crystal  space group  case  theory  remark  result
In3Bi2  C2/c  -  r²SCAN+rVV10  -  occupied Bi 6p band center relative to the Fermi level -2.67 eV
tetragonal TiZrSr2N4  P4mm  -  DFT-PBEsol  -  lowest q = 0 optical phonon frequency ν_opt (minus sign if imaginary) 100.8 cm^-1
Rh3Se8  R-3  -  DFT (r2SCAN)  -  single-crystal elastic constant C11 155 GPa; single-crystal elastic constant C12 53.8 GPa; single-crystal elastic constant C13 57.9 GPa; single-crystal elastic constant C33 141 GPa; single-crystal elastic constant C44 68.5 GPa; single-crystal elastic constant C14 14.0 GPa
orthorhombic BeSr2Ba2O5  Cmcm  -  DFT (r2SCAN)  -  E_form -2.84 eV/atom
orthorhombic CuNaO2  Cmcm  temperature: 300  r²SCAN+U  -  lattice thermal conductivity along the most conductive direction at 300 K (BTE, r2SCAN+U) 16.44 W/m·K; average κ_L at 300 K without isotope scattering (r2SCAN+U, phonon BTE) 8.42 W/m·K; four-phonon contribution to the total scattering rate of heat-carrying phonons at 300 K (BTE, r2SCAN+U) 15.8 %; r2SCAN+U BTE phonon MFP at 50% thermal conductivity accumulation at 300 K 9.1 nm; r2SCAN+U phonon thermal conductivity in the a direction at 300 K from Boltzmann transport theory 3.96 W/m·K; κ_lat,b (300 K, BTE, r²SCAN+U) 4.65 W/m·K
Au8GaSb2  C2/m  -  DFT (r2SCAN)  -  product of resistivity and electron mean free path along the least favourable axis 18.8 ×10⁻¹⁶ Ω m²
trigonal Ga2Au2MgSc  P-3m1  -  DFT (r2SCAN)  -  dip position in the reflection spectrum 530 nm; reflectivity at the dip 46 %
amorphous Al60Ca26Ba8Si6 oxide  -  -  r²SCAN+rVV10  a learned potential made the glass  density (d) 3.240 g/cm3; Young's modulus E 93.629 GPa; mean number of nearest neighbours around a cation 5.016; mean bond length 2.107 Å; formation energy -3.252 eV/atom